Calculated properties

With r2SCAN, we obtain for Sn-doped Ni$_{2}$Ga (Sn on 2/8 Ga sites) a ΔV/V on formation from the elements of -15.1 %, a formation enthalpy of -0.257 eV/atom and an E$_{hull}$ (compound itself excluded from the hull) of 0.052 eV/atom.
Calculations on the Nb-W compound Nb$_{4}$W (space group I4/m) with PBEsol+DMFT yield a coefficient of the T-linear term in the electronic heat capacity of 15.235 mJ/(mol K²).
With r2SCAN+rVV10, we obtain for protactinium plutonium sulfide (Pa$_{2}$PuS$_{6}$) (space group C2/m) a convex hull distance ΔE$_{hull}$ of 134 meV atom⁻¹, an E$_{coh}$ of 5.81 eV atom⁻¹, an electronic DOS g(E$_{F}$) of 0.68 per eV per atom, a γ$_{band}$ of 14.49 mJ/(mol K²), a ρ$_{calc}$ of 5.97 g cm⁻³ and a heat of formation with spin-orbit effects included of -1.830 eV atom⁻¹.
Calculations on ordered Hf$_{0.5}$Ti$_{0.5}$As (space group P6$_{3}$mc) with r2SCAN yield a convex hull distance ΔE$_{hull}$ of 0.0 meV atom⁻¹, an E$_{coh}$ of 5.30 eV atom⁻¹, an electronic DOS g(E$_{F}$) of 0.39 per eV per atom, a γ$_{band}$ of 1.86 mJ/(mol K²), a ρ$_{calc}$ of 8.42 g cm⁻³ and a heat of formation with spin-orbit effects included of -1.107 eV atom⁻¹.
With r2SCAN, we obtain for Cs2 I6 O18 Sn1 (space group R$\bar{3}$) a 50 K vibrational entropy of 100 J/(mol K), a 100 K vibrational entropy of 259 J/(mol K), a 200 K vibrational entropy of 521 J/(mol K), a 298 K vibrational entropy of 718 J/(mol K), a 600 K vibrational entropy of 1126 J/(mol K) and a 1000 K vibrational entropy of 1453 J/(mol K).
With r2SCAN+rVV10, we obtain for RbKZn2BiAs (space group P3m1) a convex hull distance ΔE$_{hull}$ of 58 meV atom⁻¹, an E$_{coh}$ of 2.21 eV atom⁻¹, an electronic DOS g(E$_{F}$) of 0.05 per eV per atom, a γ$_{band}$ of 0.66 mJ/(mol K²), a ρ$_{calc}$ of 4.91 g cm⁻³ and a heat of formation with spin-orbit effects included of -0.411 eV atom⁻¹.
Calculations on Ca16Mg12Pd (space group Cm) with r2SCAN yield a convex hull distance ΔE$_{hull}$ of 72 meV atom⁻¹, an E$_{coh}$ of 2.07 eV atom⁻¹, an electronic DOS g(E$_{F}$) of 0.74 per eV per atom, a γ$_{band}$ of 50.5 mJ/(mol K²) and a ρ$_{calc}$ of 1.85 g cm⁻³.
With PET-OMAD-S (machine-learned potential), we obtain for Br1 Ca2 P1 (space group R$\bar{3}$m) a lowest q = 0 optical phonon frequency ν$_{opt}$ (minus sign if imaginary) of 76.13 cm-1, an average linear thermal expansion coefficient at 300 K of 22.94 ppm/K, an in-plane (⊥ c) coefficient of linear thermal expansion at 300 K of 16.16 ppm/K, a linear expansion coefficient α$_{∥c}$ at 300 K of 36.52 ppm/K, a Grüneisen parameter at 300 K of 1.654 and a C$_{p}$ at 300 K of 97.16 J/(mol K).